DFT results

compound; space group; theory; remark; result
ZrVSi2; Pmc21, No. 26; GGA-PBE; -; "unit cell volume (Z = 2) 125.4 Å³; volume per atom 15.67 Å³"
MnTiO3; Pnma; PET-OMat-S (machine-learned potential); not the ground state; unit cell volume (Z = 4) 212.7 Å³
Ba3Zr2PbO9; P-3m1, No. 164; HSE06; -; "unit cell volume 224.6 Å³; number of formula units Z 1"
YBiO3; R-3, No. 148; r²SCAN; -; "unit cell volume (hexagonal axes, 30 atoms) 463.8 Å³; volume per atom 15.46 Å³"
AlInGa2P4; I-42m, No. 121; GGA-PBEsol; -; "unit cell volume 342.3 Å³; number of formula units Z 2"
SrCoP; P4/nmm; r2SCAN+rVV10; -; unit cell volume (6 atoms) 129.8 Å³
Cs2AuInBr6; Fm-3m, No. 225; r²SCAN; -; unit cell volume (Z = 4) 1350 Å³
RuIn3; P42/mnm, No. 136; HISS; -; unit cell volume (16 atoms) 351.6 Å³
Sc2CoAl4Ge2; I4/mmm; GGA-PBEsol; -; "unit cell volume 298.3 Å³; number of atoms in the cell 18"
Al2AsSb; R-3m; GGA-PBEsol; -; "unit cell volume (hexagonal axes, 12 atoms) 246.5 Å³; volume per atom 20.54 Å³"
IrAgCoCu; P3m1, No. 156; GGA-PBEsol; -; unit cell volume (Z = 1) 53.55 Å³
Mn2AlSi2; P-3m1; r2SCAN+rVV10; not the ground state; unit cell volume (Z = 1) 68.41 Å³
Ir3NiSi2; I-42d; GGA-PBEsol; -; "unit cell volume 338.7 Å³; number of formula units Z 4; volume per atom 14.11 Å³"
Mg3CuTi4N8; P1, No. 1; PET-MAD-S 1.6 (machine-learned potential); -; "unit cell volume 180.7 Å³; number of atoms in the cell 16"
AlSbB2O6; C2/c, No. 15; rev-vdW-DF2; -; "unit cell volume 358.8 Å³; number of formula units Z 4; volume per atom 8.970 Å³"
Sr3MnO4; Pmn21, No. 31; r²SCAN; -; "unit cell volume 255.5 Å³; number of atoms in the cell 16; volume per atom 15.97 Å³"